DFT results

Crystal & Space group & Functional & Film's extinction coefficient k at 365 nm & Film's refractive index n at 365 nm \\
\hline
Nd4Rh2Hg5 & P2/m, No. 10 & r2SCAN, with independent particles & 2.32 & 2.03 \\